## Cu3Au-type Pt3Ti
DFT-LDA results
cell volume V: 58.10 Å³
number of formula units Z: 1

## AgGaHg2Te4 (I-42m, tetragonal)
HSE06 hybrid DFT results
cell volume V: 529.0 Å³
number of formula units Z: 2

## AlGaNb2O8 (P-1)
MACE-MPA-0 (machine-learned potential) results
cell volume V (24 atoms): 259.0 Å³
volume per atom: 10.79 Å³

## Bi4K2Li3 (I4/mmm, tetragonal)
r2SCAN meta-GGA results
cell volume V (18 atoms): 493.2 Å³
volume per atom: 27.40 Å³

## LaN (P6_3/mmc, hexagonal)
r2SCAN meta-GGA results
cell volume V: 85.83 Å³
number of atoms in the cell: 4

## rutile GeO2
GGA-PBEsol results
cell volume V: 56.55 Å³
number of formula units Z: 2

## C2Cr2N3Zr3 (R3m, rhombohedral)
MACE-MPA-0 (machine-learned potential) results
cell volume V (hexagonal axes): 329.2 Å³
number of atoms in the cell: 30

## BeMgO3Zn (C2/c, monoclinic)
r2SCAN meta-GGA results
cell volume V (48 atoms): 481.9 Å³

## α-GeTe
HSEsol results
cell volume V (hexagonal axes, 6 atoms): 159.1 Å³
volume per atom: 26.52 Å³

## NSW4 (I-4m2, tetragonal)
GGA-PBEsol results
cell volume V (Z = 2): 163.4 Å³

## NbV2W5 (I4/mmm, tetragonal)
rMS-RPBEl results
cell volume V (16 atoms): 246.1 Å³

## CaZrF6 (R-3)
r2SCAN+rVV10 results
cell volume V (hexagonal axes): 381.6 Å³
number of formula units Z: 3

## AuH3Rb4 (Fmmm, orthorhombic)
GGA-PBEsol results
cell volume V (Z = 8): 1895 Å³

## ordered Ba0.5Ca1.5ZnN2 (Amm2, orthorhombic)
GGA-PBE results
cell volume V: 364.4 Å³
number of atoms in the cell: 20
volume per atom: 18.22 Å³

## CMn2 (P6_3/mmc, hexagonal)
optB88-vdW results
cell volume V (6 atoms): 53.17 Å³

## OZr2 (P4_2/mnm, tetragonal)
HSE06 hybrid DFT results
cell volume V: 94.99 Å³
number of formula units Z: 2